Computed values

BaIrPdGa$_{2}$ (P4/nmm, no. 129) by DFT-r2SCAN -> cell volume 205.9 Å³, number of formula units Z 2, volume per atom 20.59 Å³